Computed values

| crystal | symmetry | system | experiment | theory | remark | result |
|---|---|---|---|---|---|---|
| MoCu | Pmma | - | - | r²SCAN | - | calculated density 9.732 g/cm^3; nearest-neighbor distance averaged over all atoms 2.600 angstrom; a-axis length 4.361 angstrom; length of lattice vector b 2.626 angstrom; unit cell dimension c 4.753 angstrom; mean distance d_avg of the 12 nearest atoms from the Cu site 2.678 angstrom |
| SrMg2Ti2O7 | P1 | Cm order with 67% unlike pairs | - | HSE | - | calculated density 4.200 g/cm^3; nearest-neighbor distance averaged over all atoms 1.942 angstrom |
| tetragonal MgSiN2 | P-4m2 | - | MgSiN2 (Pna21): density = 3140 kg/m³ (ceramic, 300 K) | r²SCAN | - | calculated density 3.19 g/cm^3; E_coh 5.19 eV per atom |
| orthorhombic Bi2CuCoO6 | Pnma | - | - | r²SCAN+U+rVV10 | - | calculated density 8.04 g/cm^3; energy above the convex hull of competing phases 39 meV/atom |
| Sc3Ag2 | I4/mmm | - | - | r²SCAN | - | calculated density 5.55 g/cm^3 |
| cubic InTa4Te4Se4 | F-43m | - | - | r²SCAN+rVV10 | - | calculated density 8.19 g/cm^3 |
| orthorhombic HfO(SO4) | Pnma | - | - | r²SCAN | - | calculated density 4.35 g/cm^3 |
| orthorhombic Zn2GaMoN4 | Pmn21 | - | - | r²SCAN | - | calculated density 6.06 g/cm^3; energy above the convex hull of competing phases 124 meV/atom; E_coh 4.15 eV per atom |
| rhombohedral MnFeO3 | R3 | - | MnFeO3 (bixbyite, Ia-3): density = 4.945 g/cm³ | r²SCAN | - | calculated density 5.33 g/cm^3; energy above the convex hull of competing phases 19 meV/atom; E_coh 5.14 eV per atom |
| Be2Si | Fm-3m | - | - | r²SCAN | - | calculated density 2.08 g/cm^3; E_coh 3.84 eV per atom; Fermi-level density of states 0.121 per eV per atom |
| Be3ScN3 | R-3 | - | - | r²SCAN | - | calculated density 3.24 g/cm^3; energy above the convex hull of competing phases 110 meV/atom; E_coh 5.62 eV per atom |
| a-As22Te14.8S63.2 (at.%) | - | - | - | a learned potential | - | mass density (ρ) 3.275 g/cm^3; number density 35.440 atoms/nm³; mean coordination number (MCN) 2.244 |
| a-ZrO2-HfO2 (molar ratio 64:36) | - | - | - | r²SCAN+rVV10 | a learned potential made the glass | mass density (ρ) 6.92 g/cm^3 |
| hexagonal NdTb | P-6m2 | - | - | r²SCAN | - | calculated density 7.27 g/cm^3; Fermi-level density of states 1.19 per eV per atom |
| tetragonal Cs2Ir2AlAs2Se2 | P-4m2 | - | - | r²SCAN | - | calculated density 6.81 g/cm^3; energy above the convex hull of competing phases 122 meV/atom; E_coh 4.21 eV per atom; Fermi-level density of states 0.14 per eV per atom |
| tetragonal CuPb2 | P42/mnm | - | - | r²SCAN | - | calculated density 9.92 g/cm^3; energy above the convex hull of competing phases 207 meV/atom; E_coh 2.97 eV per atom; Fermi-level density of states 0.36 per eV per atom |